Calculated properties

inverse spinel Mg₂O₄Ti (Imma, orthorhombic); r2SCAN; unit cell volume: 299.6 Å³; number of atoms in the cell: 28
C₂SiV (P6₃mc, hexagonal); PBE; volume of the conventional unit cell: 89.02 Å³; number of formula units Z: 2; volume per atom: 11.13 Å³
FeO₆Sr₂W (Fm3̄m, cubic); PET-OMat-S (machine-learned potential); conventional cell volume: 518.1 Å³; number of atoms in the cell: 40
C₃Ta₂V (P3̄m1, trigonal); rev-vdW-DF2; cell volume (12 atoms): 124.8 Å³; volume per atom: 10.40 Å³
C₅NbSi₂Ti₂ (P3m1, trigonal); r2SCAN; volume of the conventional unit cell (10 atoms): 122.3 Å³
L12 Rh₃Ta; r2SCAN; conventional cell volume (Z = 1): 57.92 Å³; volume per atom: 14.48 Å³
Ru3Zn (Imm2); PBEsol; conventional cell volume (8 atoms): 107.5 Å³
MoN₄Ti₃ (Pm3̄m, cubic); r2SCAN; conventional cell volume (Z = 1): 77.04 Å³
bixbyite Al₂O₃; PET-OMat-S (machine-learned potential); unit cell volume (Z = 16): 723.8 Å³
CoRhAs2 (P21/m); WC; unit cell volume: 115.7 Å³; number of formula units Z: 2
Al₂B₁₆Mg₃Ru₃ (P6̄2m, hexagonal); r2SCAN+rVV10; volume of the unit cell: 218.9 Å³; number of atoms in the cell: 24
Bi₂Ga₂InP (I4̄m2, tetragonal); optB88-vdW; conventional cell volume (Z = 2): 374.9 Å³; volume per atom: 31.25 Å³
Ga₃In₂N₅ (I4̄m2, tetragonal); PET-OMat-S+D3(BJ) (machine-learned potential); unit-cell volume: 262.0 Å³; number of formula units Z: 2; volume per atom: 13.10 Å³
Ta3NbRu6 (Amm2); PBEsol; volume of the conventional unit cell: 306.9 Å³; number of formula units Z: 2
B₆NP₃Sb₂ (P3m1, trigonal); MACE-MPA-0 (machine-learned potential); unit cell volume: 153.8 Å³; number of formula units Z: 1; volume per atom: 12.82 Å³
Nb₃Pt₁₂Ta (Fmm2, orthorhombic); PBEsol; volume of the unit cell (64 atoms): 983.8 Å³
HO₂Tl (Cmc2₁, orthorhombic); r2SCAN+rVV10; conventional cell volume (Z = 4): 195.2 Å³
Ga₂GeN₄Zn (I4̄2m, tetragonal); HSE06; cell volume V: 181.6 Å³; number of atoms in the cell: 16
Mn2Pt6Ni (Fmmm); MACE-MPA-0 (machine-learned potential) (remark: not the ground state); volume of the unit cell (36 atoms): 533.7 Å³
Sr2Zr2N5 (P4/mmm); PBEsol; volume of the unit cell (9 atoms): 144.4 Å³; volume per atom: 16.04 Å³
Ga₂InRh (I4̄m2, tetragonal); r2SCAN; volume of the unit cell: 131.8 Å³; number of formula units Z: 2
Al2NP (R3m); AM05; volume of the conventional unit cell (hexagonal axes): 179.0 Å³; number of formula units Z: 3
B19 PtTi (Pmma, orthorhombic); vdW-DF-cx; unit cell volume: 60.72 Å³; number of atoms in the cell: 4
HgO₅Te₂ (P2₁, monoclinic); r2SCAN+rVV10; volume of the conventional unit cell (Z = 2): 250.7 Å³; volume per atom: 15.67 Å³